DFT results

When the tantalum oxide Ta<sub>2</sub>O<sub>5</sub> (Pmmn, orthorhombic) is calculated with CHGNet 0.3.0 (machine-learned potential), the conventional cell volume (14 atoms) is 198.3 Å³ and the volume per atom is 14.16 Å³.

We ran vdW-DF3-opt2 on HgTeSe2 (C2/m) and found that its conventional cell volume (Z = 2) is 220.2 Å³ and its volume per atom is 27.52 Å³.